{"compound": "GaMo", "space_group": "R3̄m", "method": "MACE-MPA-0 (machine-learned potential)", "energy relative to the I41/amd structure [meV/atom]": -49.46}